1. tetragonal CsGdTe4(100) surface [No. 125], 13.5 Å thick film: r2SCAN meta-GGA specific surface energy 0.35 J m⁻²
2. β-LuAlB4(111) surface: r²SCAN+rVV10 specific surface energy 2.45 J m⁻²